{"formula": "strontium copper gallium nitride SrCuGaN₂", "sg": "P3m1", "xc": "r2SCAN meta-GGA", "total spin moment per formula unit [μB]": 0.00}
{"formula": "intermetallic Rh₃Sn", "sg": "Pmmn", "xc": "r2SCAN meta-GGA", "total spin moment per formula unit [μB]": 0.00}
{"formula": "Li₄(C₂)(CN₂)", "sg": "P4/mmm", "xc": "r2SCAN meta-GGA", "total spin moment per formula unit [μB]": 0.00}
{"formula": "vanadium tungsten oxide V₇WO₁₆", "sg": "Fmmm", "xc": "r2SCAN meta-GGA", "total spin moment per formula unit [μB]": 9.00}
{"formula": "Mg2In3TiS8", "sg": "R-3m", "xc": "r2SCAN meta-GGA", "total spin moment per formula unit [μB]": 1.00}
{"formula": "VTcOF₅", "sg": "P2/c", "xc": "r2SCAN+U", "total spin moment per formula unit [μB]": 0.00}
{"formula": "zirconium iridium silicide Zr₂Ir₃Si₄", "sg": "Cmce", "xc": "DFT (PBEsol)", "total spin moment per formula unit [μB]": 0.00}
{"formula": "holmium osmium oxide Ho₃OsO₇", "sg": "C222₁", "xc": "r2SCAN meta-GGA", "remark": "4f moments left out", "total spin moment per formula unit [μB]": 0.00}
{"formula": "Sr8CuZn2", "sg": "P-1", "xc": "r2SCAN meta-GGA", "total spin moment per formula unit [μB]": 0.28}
{"formula": "CoAs₂O₆", "sg": "P3̄1m", "xc": "PBEsol+SOC", "remark": "not the ground state", "total spin moment per formula unit [μB]": 3.00}
{"formula": "δ-TaNi₃", "xc": "r2SCAN meta-GGA", "total spin moment per formula unit [μB]": 0.00}
{"formula": "Cd2Sb2O7", "sg": "Fd-3m", "xc": "HSE06 hybrid DFT", "total spin moment per formula unit [μB]": 0.00}
{"formula": "InGeSe", "sg": "R-3m", "xc": "r2SCAN+rVV10", "total spin moment per formula unit [μB]": 0.00}
{"formula": "ZnAl₂O₄ spinel", "xc": "r2SCAN+U", "total spin moment per formula unit [μB]": 0.00}
{"formula": "intermetallic CePt₂Zn₃", "sg": "P6/mmm", "xc": "r2SCAN meta-GGA", "remark": "another spin order may be lower", "total spin moment per formula unit [μB]": 1.01}
{"formula": "BaLa3Cu4O12", "sg": "Im-3", "xc": "r2SCAN meta-GGA", "total spin moment per formula unit [μB]": 0.00}
{"formula": "bismuth selenide Bi₁₆Se₃", "sg": "R3̄m", "xc": "optB88-vdW", "total spin moment per formula unit [μB]": 0.00}
{"formula": "Mn3Rh4Te", "sg": "R-3m", "xc": "r2SCAN meta-GGA", "total spin moment per formula unit [μB]": 15.00}
{"formula": "intermetallic Hf₂CuPb", "sg": "P4/nmm", "xc": "r2SCAN+rVV10", "total spin moment per formula unit [μB]": 0.00}
{"formula": "cerium zirconium arsenide CeZrAs₄", "sg": "P4mm", "xc": "r2SCAN meta-GGA", "total spin moment per formula unit [μB]": 0.00}
{"formula": "Hf2SnO6", "sg": "P-3m1", "xc": "r2SCAN+rVV10", "total spin moment per formula unit [μB]": 0.00}
{"formula": "intermetallic LaCoZnGa₂", "sg": "I4̄m2", "xc": "DFT (PBEsol)", "remark": "another spin order may be lower", "total spin moment per formula unit [μB]": 1.09}
{"formula": "copper nickel oxide Cu₃NiO₆", "sg": "R3", "xc": "HSE06 hybrid DFT", "total spin moment per formula unit [μB]": 1.0}
{"formula": "intermetallic CsRaPt₄", "sg": "F4̄3m", "xc": "r2SCAN+rVV10", "total spin moment per formula unit [μB]": 0.00}
{"formula": "potassium sodium barium antimonide KNa₄BaSb₃", "sg": "P4/mmm", "xc": "r2SCAN+rVV10", "total spin moment per formula unit [μB]": 0.00}
{"formula": "rubidium lithium bismuth fluoride Rb₂LiBiF₆", "sg": "P4/mmm", "xc": "HSE06 hybrid DFT", "total spin moment per formula unit [μB]": 0.00}
{"formula": "potassium lead fluoride KPbF₃", "sg": "Cmcm", "xc": "r2SCAN+rVV10", "total spin moment per formula unit [μB]": 0.00}
{"formula": "cesium gold thallium arsenide CsAu₃Tl₂As₂", "sg": "R3̄m", "xc": "r2SCAN+rVV10", "total spin moment per formula unit [μB]": 0.00}
{"formula": "mercury cadmium telluride HgCd₃Te₄", "sg": "I4̄2m", "xc": "HSE06+D3", "total spin moment per formula unit [μB]": 0.00}
{"formula": "lanthanum copper antimonide La₃Cu₃Sb₄", "sg": "I4̄3d", "xc": "r2SCAN+rVV10", "total spin moment per formula unit [μB]": 0.00}
{"formula": "lanthanum bismuth iron oxide La₂BiFeO₆", "sg": "R3̄", "xc": "DFT-LDA", "remark": "another spin order may be lower", "total spin moment per formula unit [μB]": 4.95}
{"formula": "intermetallic Sc₃Mn₂Ga₆", "sg": "Pnma", "xc": "r2SCAN meta-GGA", "remark": "the magnetic order is undecided", "total spin moment per formula unit [μB]": 0.00}